Calculated properties

compound, space group, functional, result
1:2 ordered perovskite barium calcium tantalate, -, DFT-HSE06, unit cell volume 220.0 Å³; number of formula units Z 1
scandium copper aluminum germanide Sc3CuAl3Ge2, P-62m, DFT-PBEsol, cell volume V 151.9 Å³; number of atoms in the cell 9
Pb5Se4Te, R-3m, DFT-r2SCAN, unit-cell volume (hexagonal axes) 914.7 Å³; number of formula units Z 3
cesium potassium silver antimonide CsK3Ag2Sb2, Pm, DFT-PBEsol, unit cell volume 280.3 Å³; number of formula units Z 1
Pd2TeSe6, P-31m, DFT-PBEsol, conventional cell volume 187.6 Å³; number of atoms in the cell 9; volume per atom 20.85 Å³
CI2Y2, P-3m1, r2SCAN+rVV10, unit cell volume (5 atoms) 134.9 Å³
CuBi intermetallic, Pmma, r2SCAN+D3(BJ), cell volume V (Z = 4) 171.5 Å³
KFe2As2, I4/mmm, DFT-PBE, volume of the conventional unit cell 208.3 Å³; number of atoms in the cell 10; volume per atom 20.83 Å³
strontium zinc silicide Sr2Zn5Si3, P4mm, DFT-r2SCAN, unit cell volume 190.8 Å³; number of atoms in the cell 10; volume per atom 19.08 Å³
NbVWMo2 intermetallic, P2_1/m, DFT-r2SCAN, cell volume V 156.3 Å³; number of atoms in the cell 10
Na2SeO3 (sodium selenite), P321, MACE-MPA-0+D3(BJ) (machine-learned potential), unit cell volume (Z = 2) 169.8 Å³
potassium lithium vanadium telluride KLi2VTe4, I-42m, r2SCAN+rVV10, volume of the conventional unit cell 509.6 Å³; number of formula units Z 2
La3Cu2Li4 intermetallic, C2/m, DFT-r2SCAN, cell volume 448.3 Å³; number of formula units Z 2
GaMg2N4P, Pmn2_1, r2SCAN+rVV10, cell volume V 174.7 Å³; number of atoms in the cell 16
K3P, P63/mmc, DFT-PBE, unit cell volume 289.2 Å³; number of atoms in the cell 8; volume per atom 36.16 Å³
CsCl-type MgRh, -, MACE-MPA-0 (machine-learned potential), volume of the conventional unit cell 30.79 Å³; number of formula units Z 1